Computed values

Li2ZnMn3O8 (P213, cubic) by r2SCAN+U → magnetisation 0.77 T [measured: LiZn0.5Mn1.5O4 (alloy, spinel): saturation moment per atom 0.606 μB (4.2 K)]
Zn2VO4 (C2/m, monoclinic) by r2SCAN+U → magnetisation 0.16 T
Ba6Sr8Ir (R-3) by DFT (r2SCAN) → magnetisation 0.008 T, spin polarisation at Fermi level 6 %
Co3Ge (P63/mmc) by DFT (r2SCAN) → magnetisation 1.13 T, spin polarisation at Fermi level -52 %
quadruple perovskite CaCu3Mn4O12 (Im-3, cubic) by r2SCAN+U → magnetisation 0.56 T
LiPu3Br8 (R-3m, rhombohedral) by r2SCAN+rVV10 → magnetisation 0.51 T, spin polarisation at Fermi level 100 %
ScTi3Ni4 (R-3m) by DFT (r2SCAN) → magnetisation 0.12 T, spin polarisation at Fermi level 24 %
ScPuS3 (Pnma, orthorhombic) by DFT (r2SCAN) → magnetisation 0.53 T
Cs3Ag2LaF9 (P-3m1, trigonal) by DFT (r2SCAN) → magnetisation 0.039 T, spin polarisation at Fermi level -100 %
Ag2PuBr6 (P21/c) by r2SCAN+rVV10 → magnetisation 0.18 T
PuZrF6 (R-3m, rhombohedral) by r2SCAN+U → magnetisation 0.39 T
V4Fe2Si5 (Ibam, orthorhombic) by DFT (r2SCAN) → magnetisation 0.43 T, spin polarisation at Fermi level -19 %
LiFe6Ge5 (R-3m, rhombohedral) by DFT (r2SCAN) → magnetisation 0.015 T, spin polarisation at Fermi level -10 %
C10H8Cl2CuN2 (P-1) by r2SCAN+rVV10 → magnetisation 0.047 T
CuPtAsO6 (P-31c, trigonal) by DFT (r2SCAN) → magnetisation 0.26 T, spin polarisation at Fermi level -95 %
UFe5Sn (Pnma) by DFT (r2SCAN) → magnetisation 1.03 T, spin polarisation at Fermi level -36 %